Computed values

When NbTe2 in Fmm2 is calculated with r2SCAN+rVV10, the ε_2 at 3 eV excluding the intraband (Drude) term is 8.9 and the ε_2 at 5 eV excluding the intraband (Drude) term is 11. When C15 LaRu2 is calculated with r²SCAN, the ε_2 at 0.5 eV excluding the intraband (Drude) term is 122, the ε_2 at 0.75 eV excluding the intraband (Drude) term is 87, the ε_2 at 1 eV excluding the intraband (Drude) term is 60, the ε_2 at 1.25 eV excluding the intraband (Drude) term is 60, the ε_2 at 1.5 eV excluding the intraband (Drude) term is 46 and the ε_2 at 2 eV excluding the intraband (Drude) term is 28. We ran r²SCAN on Th5Pb4 in P63/mcm, no. 193 and found that its ε_2 at 0.5 eV excluding the intraband (Drude) term is 47, its ε_2 at 0.75 eV excluding the intraband (Drude) term is 47, its ε_2 at 1 eV excluding the intraband (Drude) term is 32, its ε_2 at 1.25 eV excluding the intraband (Drude) term is 31, its ε_2 at 1.5 eV excluding the intraband (Drude) term is 29 and its ε_2 at 2 eV excluding the intraband (Drude) term is 23. When Ca2Rh4GaGe3 in P-4m2, no. 115 is calculated with r²SCAN, the ε_2 at 0.5 eV excluding the intraband (Drude) term is 87, the ε_2 at 0.75 eV excluding the intraband (Drude) term is 57, the ε_2 at 1 eV excluding the intraband (Drude) term is 35, the ε_2 at 1.25 eV excluding the intraband (Drude) term is 30, the ε_2 at 1.5 eV excluding the intraband (Drude) term is 20 and the ε_2 at 2 eV excluding the intraband (Drude) term is 14. When Sr2CuAl in R3m, no. 160 is calculated with r2SCAN+rVV10, the ε_2 at 3 eV excluding the intraband (Drude) term is 3.1 and the ε_2 at 5 eV excluding the intraband (Drude) term is 2.8. When YScInAl in P4mm, no. 99 is calculated with r²SCAN, the ε_2 at 3 eV excluding the intraband (Drude) term is 14 and the ε_2 at 5 eV excluding the intraband (Drude) term is 6.5. We ran r²SCAN on Sc8GeSe4S3 in R-3m, no. 166 and found that its ε_2 at 0.5 eV excluding the intraband (Drude) term is 32, its ε_2 at 0.75 eV excluding the intraband (Drude) term is 8.6, its ε_2 at 1 eV excluding the intraband (Drude) term is 14, its ε_2 at 1.25 eV excluding the intraband (Drude) term is 13, its ε_2 at 1.5 eV excluding the intraband (Drude) term is 7.4 and its ε_2 at 2 eV excluding the intraband (Drude) term is 5.8. We ran r²SCAN on Zr2AuGa2 in P4/mbm, no. 127 and found that its ε_2 at 0.5 eV excluding the intraband (Drude) term is 29, its ε_2 at 0.75 eV excluding the intraband (Drude) term is 33, its ε_2 at 1 eV excluding the intraband (Drude) term is 25, its ε_2 at 1.25 eV excluding the intraband (Drude) term is 25, its ε_2 at 1.5 eV excluding the intraband (Drude) term is 23 and its ε_2 at 2 eV excluding the intraband (Drude) term is 21. We ran r²SCAN on CrMnAs in F-43m and found that its ε_2 at 0.5 eV excluding the intraband (Drude) term is 43, its ε_2 at 0.75 eV excluding the intraband (Drude) term is 12, its ε_2 at 1 eV excluding the intraband (Drude) term is 7.6, its ε_2 at 1.25 eV excluding the intraband (Drude) term is 7.9, its ε_2 at 1.5 eV excluding the intraband (Drude) term is 8.3 and its ε_2 at 2 eV excluding the intraband (Drude) term is 9.6. We ran r²SCAN on La2Cu3AuGa4 in P-4m2, no. 115 and found that its ε_2 at 3 eV excluding the intraband (Drude) term is 7.6 and its ε_2 at 5 eV excluding the intraband (Drude) term is 8.9. We ran r²SCAN on Ti3PtGa2 in P4/mmm, no. 123 and found that its ε_2 at 3 eV excluding the intraband (Drude) term is 16 and its ε_2 at 5 eV excluding the intraband (Drude) term is 12. We ran r²SCAN on VNiRh2 in P4/mmm, no. 123 and found that its ε_2 at 0.5 eV excluding the intraband (Drude) term is 43, its ε_2 at 0.75 eV excluding the intraband (Drude) term is 57, its ε_2 at 1 eV excluding the intraband (Drude) term is 72, its ε_2 at 1.25 eV excluding the intraband (Drude) term is 73, its ε_2 at 1.5 eV excluding the intraband (Drude) term is 67 and its ε_2 at 2 eV excluding the intraband (Drude) term is 53. We ran r²SCAN on TmIrSn in P-62m, no. 189 and found that its ε_2 at 0.5 eV excluding the intraband (Drude) term is 58, its ε_2 at 0.75 eV excluding the intraband (Drude) term is 26, its ε_2 at 1 eV excluding the intraband (Drude) term is 16, its ε_2 at 1.25 eV excluding the intraband (Drude) term is 15, its ε_2 at 1.5 eV excluding the intraband (Drude) term is 15 and its ε_2 at 2 eV excluding the intraband (Drude) term is 11. We ran r²SCAN on ScNbAs in Pnma, no. 62 and found that its ε_2 at 3 eV excluding the intraband (Drude) term is 14 and its ε_2 at 5 eV excluding the intraband (Drude) term is 8.8. When La2MgCoTe in P4/mmm, no. 123 is calculated with r2SCAN+rVV10, the ε_2 at 3 eV excluding the intraband (Drude) term is 13 and the ε_2 at 5 eV excluding the intraband (Drude) term is 9.6. When PrNi4Cd in F-43m is calculated with r²SCAN, the ε_2 at 3 eV excluding the intraband (Drude) term is 11 and the ε_2 at 5 eV excluding the intraband (Drude) term is 9.5. We ran r²SCAN on Zr6RuRh5 in Cmmm, no. 65 and found that its ε_2 at 3 eV excluding the intraband (Drude) term is 13 and its ε_2 at 5 eV excluding the intraband (Drude) term is 13. When Sc4CNS2 in P2/m, no. 10 is calculated with r²SCAN, the ε_2 at 0.5 eV excluding the intraband (Drude) term is 1.1, the ε_2 at 0.75 eV excluding the intraband (Drude) term is 0.31, the ε_2 at 1 eV excluding the intraband (Drude) term is 0.16, the ε_2 at 1.25 eV excluding the intraband (Drude) term is 0.20, the ε_2 at 1.5 eV excluding the intraband (Drude) term is 0.44 and the ε_2 at 2 eV excluding the intraband (Drude) term is 2.0. When Ca3MgPd4 in P4/mmm, no. 123 is calculated with r²SCAN, the ε_2 at 3 eV excluding the intraband (Drude) term is 5.2 and the ε_2 at 5 eV excluding the intraband (Drude) term is 3.8. We ran r²SCAN on CaLa4Ag5 in P4/mmm, no. 123 and found that its ε_2 at 0.5 eV excluding the intraband (Drude) term is 61, its ε_2 at 0.75 eV excluding the intraband (Drude) term is 39, its ε_2 at 1 eV excluding the intraband (Drude) term is 24, its ε_2 at 1.25 eV excluding the intraband (Drude) term is 18, its ε_2 at 1.5 eV excluding the intraband (Drude) term is 13 and its ε_2 at 2 eV excluding the intraband (Drude) term is 11. When Nb3Rh4In in Pmma, no. 51 is calculated with r²SCAN, the ε_2 at 3 eV excluding the intraband (Drude) term is 22 and the ε_2 at 5 eV excluding the intraband (Drude) term is 12. When Ba3Ga3Si2 in Cmcm is calculated with r²SCAN, the ε_2 at 3 eV excluding the intraband (Drude) term is 13 and the ε_2 at 5 eV excluding the intraband (Drude) term is 7.1. We ran r²SCAN on Sr3Mg7Pt4 in C2/m, no. 12 and found that its ε_2 at 3 eV excluding the intraband (Drude) term is 6.7 and its ε_2 at 5 eV excluding the intraband (Drude) term is 3.1. We ran r²SCAN on Y2PdGa in P21/m, no. 11 and found that its ε_2 at 0.5 eV excluding the intraband (Drude) term is 46, its ε_2 at 0.75 eV excluding the intraband (Drude) term is 51, its ε_2 at 1 eV excluding the intraband (Drude) term is 46, its ε_2 at 1.25 eV excluding the intraband (Drude) term is 31, its ε_2 at 1.5 eV excluding the intraband (Drude) term is 24 and its ε_2 at 2 eV excluding the intraband (Drude) term is 13.